Computed values

compound	space group	functional	remark	magnetic moment [μB per formula unit]
Bi₃SbSe₆	R3m	r2SCAN+rVV10	-	0.00
Li₂CdSiSe₄	I-42m	r2SCAN	-	0.00
ditantalum nitride	P-3m1	r2SCAN	-	0.00
Ba3Fe3Ge2NbO14	P321	r2SCANh	the magnetic order is undecided	5.00
Na4Ba3As4	Immm	r2SCAN+rVV10	-	0.00
Sr₃AsCl₃	Pm-3m	r2SCAN+rVV10	-	0.00
CoOsSiP₇	Pc	r2SCAN	-	0.00
CaMn₂PdO₆	Cmmm	r2SCAN+U	-	0.00
SrFe₃Ti₄O₁₂	Im-3	r2SCAN	another spin order may be lower	12.0
lanthanum rhodate	Pnma	r2SCAN	-	0.00
W₂CoAl₅	P4/mmm	r2SCAN	another spin order may be lower	1.88
Zn₂AsI	I-42d	HSE06	-	0.00
RuAgF₆	R-3	PBEsol+SOC	other calculations of this phase find no net moment	2.98
La₅Bi₄Se	Immm	r2SCAN	-	0.00
PtSn₃S₈	P-3m1	optB88-vdW	-	0.00
Heusler Rh2MnSn	Fm-3m	AM05	in its own antiferromagnetic order	0.00